NiCo2Se4 (Fd-3m) was studied in r2SCAN, where its energy above hull equals 0.0 meV/atom, its cohesive energy equals 3.82 eV/atom, its states at Fermi level equals 0.37 per eV per atom, its unenhanced Sommerfeld coefficient equals 6.02 mJ/(mol K²) and its density equals 6.90 g/cm³. CrCsTeO₆ (P312, no. 149) (at p = 5 GPa) was studied in PBEsol+DMFT, where its electronic heat capacity coefficient γ equals 46.818 mJ/(mol K²). Within PBEsol+DMFT, an ultrathin sheet of Sn₂VTiS₈ (P2/m, no. 10) (2 monolayers) is found to have an electronic heat capacity coefficient γ of 29.42 mJ/(mol K²). Within r2SCAN, crystalline PtSb is found to have a volume change on forming from the elements of -10.86 %, a heat of formation of -82.82 kJ/mol, an energy above competing phases of 1.34 kJ/mol, a Young's modulus of 93.800 GPa, a bulk modulus of 137.1 GPa and a shear modulus of 33.8 GPa. Within r2SCAN, BaMg2Pt3 (P6/mmm) is found to have an energy above hull of 98 meV/atom, a cohesive energy of 4.56 eV/atom, a states at Fermi level of 0.38 per eV per atom, an unenhanced Sommerfeld coefficient of 5.34 mJ/(mol K²), a density of 10.6 g/cm³ and a formation energy with spin-orbit coupling of -0.772 eV/atom. BiCuNiO4 (Imma) was studied in r²SCAN+U, where its energy above hull equals 137 meV/atom, its states at Fermi level equals 0.08 per eV per atom, its unenhanced Sommerfeld coefficient equals 1.33 mJ/(mol K²), its density equals 7.63 g/cm³ and its formation energy with spin-orbit coupling equals -0.897 eV/atom. Within r2SCAN, GaZnPdBa (R3m, no. 160) is found to have an energy above hull of 40 meV/atom, a cohesive energy of 3.16 eV/atom, a states at Fermi level of 0.46 per eV per atom, an unenhanced Sommerfeld coefficient of 4.36 mJ/(mol K²) and a density of 6.40 g/cm³. Within PBEsol+DMFT, Au₂Ni (Cmmm, no. 65) (chemically ordered, Cmmm) is found to have an electronic heat capacity coefficient γ of 11.373 mJ/(mol K²). AlPtMg₂ (P6₃/mmc, no. 194) was studied in r2SCAN, where its energy above hull equals 0.0 meV/atom, its cohesive energy equals 3.93 eV/atom, its states at Fermi level equals 0.27 per eV per atom, its unenhanced Sommerfeld coefficient equals 2.52 mJ/(mol K²), its density equals 6.35 g/cm³ and its formation energy with spin-orbit coupling equals -0.751 eV/atom. V5Al4 (I4/mmm) was studied in r2SCAN, where its cohesive energy equals 4.40 eV/atom, its states at Fermi level equals 0.49 per eV per atom, its unenhanced Sommerfeld coefficient equals 10.35 mJ/(mol K²) and its density equals 4.71 g/cm³. Within r2SCAN, AuRu₂Hf₃ (P4/mmm, no. 123) is found to have an energy above hull of 65 meV/atom, a cohesive energy of 6.56 eV/atom, a states at Fermi level of 0.41 per eV per atom, an unenhanced Sommerfeld coefficient of 5.88 mJ/(mol K²), a density of 14.57 g/cm³ and a formation energy with spin-orbit coupling of -0.722 eV/atom. Ga₈Pt₆Mg (R3̄, no. 148) was studied in r2SCAN, where its energy above hull equals 0.0 meV/atom, its cohesive energy equals 4.59 eV/atom, its states at Fermi level equals 0.21 per eV per atom, its unenhanced Sommerfeld coefficient equals 7.2 mJ/(mol K²), its density equals 11.77 g/cm³ and its formation energy with spin-orbit coupling equals -0.667 eV/atom. Within r2SCAN, Cu₃PtY₂ (Pmm2, no. 25) is found to have an energy above hull of 71 meV/atom, a cohesive energy of 4.80 eV/atom, a states at Fermi level of 0.62 per eV per atom, an unenhanced Sommerfeld coefficient of 8.70 mJ/(mol K²), a density of 8.32 g/cm³ and a formation energy with spin-orbit coupling of -0.523 eV/atom. ScCu₂Se₃ (C2/m, no. 12) was studied in r2SCAN, where its energy above hull equals 48 meV/atom, its cohesive energy equals 4.12 eV/atom, its states at Fermi level equals 0.50 per eV per atom, its unenhanced Sommerfeld coefficient equals 7.02 mJ/(mol K²) and its density equals 5.40 g/cm³. Within r2SCAN, NiAl3 (Cmcm) is found to have an energy above hull of 47 meV/atom, a cohesive energy of 4.22 eV/atom, a states at Fermi level of 0.29 per eV per atom, an unenhanced Sommerfeld coefficient of 2.76 mJ/(mol K²) and a density of 4.02 g/cm³. Measurements on NiAl3 (ε, Pnma) find a density of 3.95 g/cm³. Zr2CuAl5 (Pbam) was studied in r2SCAN, where its energy above hull equals 1 meV/atom, its cohesive energy equals 4.68 eV/atom, its states at Fermi level equals 0.26 per eV per atom, its unenhanced Sommerfeld coefficient equals 4.80 mJ/(mol K²) and its density equals 4.77 g/cm³. Within r2SCAN, GaCoV (P6̄2m, no. 189) is found to have an energy above hull of 94 meV/atom, a cohesive energy of 4.30 eV/atom, a states at Fermi level of 0.40 per eV per atom, an unenhanced Sommerfeld coefficient of 2.82 mJ/(mol K²) and a density of 8.08 g/cm³. AlNa₃As₂ (Ibam, no. 72) was studied in r2SCAN, where its isochoric heat capacity (50 K) equals 48.0 J/(mol K), its isochoric heat capacity (100 K) equals 97.2 J/(mol K), its isochoric heat capacity (200 K) equals 131.4 J/(mol K), its isochoric heat capacity (298 K) equals 140.4 J/(mol K), its isochoric heat capacity (600 K) equals 147.6 J/(mol K) and its isochoric heat capacity (1000 K) equals 148.8 J/(mol K). HfRh6Si4 (P-6m2) was studied in r2SCAN, where its energy above hull equals 0.0 meV/atom, its cohesive energy equals 6.19 eV/atom, its states at Fermi level equals 0.33 per eV per atom, its unenhanced Sommerfeld coefficient equals 8.5 mJ/(mol K²), its density equals 9.79 g/cm³ and its formation energy with spin-orbit coupling equals -0.940 eV/atom. Ga₃LaSr (Cmcm, no. 63) was studied in r2SCAN, where its energy above hull equals 11 meV/atom, its cohesive energy equals 3.53 eV/atom, its states at Fermi level equals 0.51 per eV per atom, its unenhanced Sommerfeld coefficient equals 6.05 mJ/(mol K²) and its density equals 5.42 g/cm³. Within r²SCAN+U, CoLaSrO₄ (Cmcm, no. 63) is found to have an isochoric heat capacity (50 K) of 21.7 J/(mol K), an isochoric heat capacity (100 K) of 64.4 J/(mol K), an isochoric heat capacity (200 K) of 118.3 J/(mol K), an isochoric heat capacity (298 K) of 142.8 J/(mol K), an isochoric heat capacity (600 K) of 165.2 J/(mol K) and an isochoric heat capacity (1000 K) of 170.8 J/(mol K). Within r2SCAN, Al₃Au₄CuY₂ (P4̄m2, no. 115) is found to have an energy above hull of 70 meV/atom, a cohesive energy of 4.32 eV/atom, a states at Fermi level of 0.53 per eV per atom, an unenhanced Sommerfeld coefficient of 12.5 mJ/(mol K²), a density of 9.58 g/cm³ and a formation energy with spin-orbit coupling of -0.697 eV/atom. Within r2SCAN, ScMg2Au2Zn2 (R-3m) is found to have an energy above hull of 34 meV/atom, a cohesive energy of 2.96 eV/atom, a states at Fermi level of 0.40 per eV per atom, an unenhanced Sommerfeld coefficient of 6.58 mJ/(mol K²), a density of 8.09 g/cm³ and a formation energy with spin-orbit coupling of -0.525 eV/atom. Within r2SCAN, Cu₂Pt₈Ti (C2/m, no. 12) is found to have an energy above hull of 53 meV/atom, a cohesive energy of 5.67 eV/atom, a states at Fermi level of 0.78 per eV per atom, an unenhanced Sommerfeld coefficient of 20.4 mJ/(mol K²), a density of 17.9 g/cm³ and a formation energy with spin-orbit coupling of -0.386 eV/atom.